r2SCAN predicts that Ti4RuBi2 (I4/mcm) has a plasma frequency ω_p of 1.45 eV, a √⟨v_F²⟩ of 1.89 ×10⁵ m/s, a ρ_0 × λ of 46.5 ×10⁻¹⁶ Ω m², a lowest plasma frequency ω_p of 0.94 eV, a plasma frequency along the direction where it is highest of 2.13 eV and a ρ_0λ along the best axis of 21.6 ×10⁻¹⁶ Ω m². r²SCAN+rVV10 with HSE06 band edges predicts that the SnO/HfNCl vdW heterojunction (remark: this method failed a lab check: barrier for holes) has a valence band offset E_v(bottom layer) − E_v(top layer) of -1.37 eV. PBEsol gives hexagonal diamond tin (P63/mmc) ((0001) biaxial strain, ε_∥ = -1.5%, ε_⊥ = 0) (remark: without LO-TO splitting) a highest Γ-point phonon frequency of 197 cm-1. Measurements on Sn (β-Sn, I41/amd) find a highest zone-centre phonon of 126.6 cm⁻¹ (Γ5 mode, zero-pressure value of fit to pressure data, Raman spectroscopy). r2SCAN predicts that MgHf4Co5 (P4/mmm) has a formation energy from the elements of -0.31 eV/atom.